With PBEsol+DMFT, we obtain for Al3PtNi4 (P4/mmm, tetragonal) an electronic heat capacity coefficient γ of 10.072 mJ/(mol K²).
Calculations on Y2C2Te (C2/c, monoclinic) with r²SCAN yield an energy above hull of 29 meV/atom, a cohesive energy of 6.07 eV/atom, a states at Fermi level of 0.20 per eV per atom, an unenhanced Sommerfeld coefficient of 2.40 mJ/(mol K²), a density of 5.41 g/cm³ and a formation energy with spin-orbit coupling of -0.920 eV/atom.
Calculations on AgCaAsO4 (Cmcm, orthorhombic) with r²SCAN yield an isochoric heat capacity (50 K) of 33.6 J/(mol K), an isochoric heat capacity (100 K) of 71.4 J/(mol K), an isochoric heat capacity (200 K) of 114.8 J/(mol K), an isochoric heat capacity (298 K) of 136.5 J/(mol K), an isochoric heat capacity (600 K) of 161.7 J/(mol K) and an isochoric heat capacity (1000 K) of 169.4 J/(mol K).
With PBEsol+DMFT, we obtain for Ni4VHf (Pmmn, orthorhombic) an electronic heat capacity coefficient γ of 9.744 mJ/(mol K²).
Calculations on Cu4AlRh (P4/mmm, tetragonal) with PBEsol+DMFT yield an electronic heat capacity coefficient γ of 6.714 mJ/(mol K²).
With PBEsol+DMFT, we obtain for Al4Ru2PtCo (P4mm, tetragonal) (using the CoPtNi2Al4 cell parameters) an electronic heat capacity coefficient γ of 12.088 mJ/(mol K²).
With r²SCAN, we obtain for TaHfSc2N4 (P2/m, monoclinic) an energy above hull of 80 meV/atom, a cohesive energy of 7.10 eV/atom, a states at Fermi level of 0.29 per eV per atom, an unenhanced Sommerfeld coefficient of 5.52 mJ/(mol K²), a density of 9.43 g/cm³ and a formation energy with spin-orbit coupling of -1.905 eV/atom.
Calculations on In4Ag4Ba3 (C2/m, monoclinic) with r²SCAN yield an energy above hull of 55 meV/atom, a cohesive energy of 2.86 eV/atom, a states at Fermi level of 0.60 per eV per atom, an unenhanced Sommerfeld coefficient of 15.6 mJ/(mol K²) and a density of 6.49 g/cm³.
With PBEsol+DMFT, we obtain for NiHf3Ge2(001) surface (Pnma, orthorhombic) (10.2 Å thick) an electronic heat capacity coefficient γ of 10.218 mJ/(mol K²).
With PBEsol+DMFT, we obtain for WTiSi (I4mm, tetragonal) an electronic heat capacity coefficient γ of 3.447 mJ/(mol K²).
With r²SCAN, we obtain for Zr3Zn5 (Cmmm) an energy above hull of 106 meV/atom, a cohesive energy of 3.31 eV/atom, a states at Fermi level of 0.38 per eV per atom, an unenhanced Sommerfeld coefficient of 7.20 mJ/(mol K²) and a density of 7.16 g/cm³.
Calculations on Ti3BO (Cmcm, orthorhombic) with r2SCAN, harmonic yield a ratio of the lowest phonon gap's upper edge to its lower (1 if there is no gap) by r2SCAN of 1.03, a zero-point energy by r2SCAN of 64.4 meV per atom and a vibrational entropy at 298 K by r2SCAN of 85.5 J/(mol K).
Calculations on SnAuAgBaSe4 (C2, monoclinic) with r2SCAN+rVV10 yield an isochoric heat capacity (50 K) of 103.2 J/(mol K), an isochoric heat capacity (100 K) of 155.2 J/(mol K), an isochoric heat capacity (200 K) of 185.6 J/(mol K), an isochoric heat capacity (298 K) of 192.8 J/(mol K), an isochoric heat capacity (600 K) of 197.6 J/(mol K) and an isochoric heat capacity (1000 K) of 199.2 J/(mol K).
With r²SCAN, we obtain for InNb2Ti (P4/mmm, tetragonal) an energy above hull of 27 meV/atom, a cohesive energy of 5.10 eV/atom, a states at Fermi level of 1.06 per eV per atom, an unenhanced Sommerfeld coefficient of 10.04 mJ/(mol K²) and a density of 7.89 g/cm³.
Calculations on Nb2TaTe6 (C2/m, monoclinic) with r2SCAN+rVV10 yield an energy above hull of 10 meV/atom, a cohesive energy of 4.60 eV/atom, a states at Fermi level of 0.35 per eV per atom, an unenhanced Sommerfeld coefficient of 7.47 mJ/(mol K²), a density of 7.85 g/cm³ and a formation energy with spin-orbit coupling of -0.497 eV/atom.
With r2SCAN+rVV10, we obtain for a-Si0.443C0.139N0.418:H (21 at.% H, 2.278 g/cm3) (remark: a learned potential made the glass) a vibrational entropy at 300 K of 1.157 k_B per atom and a zero-point energy of 141 meV/atom.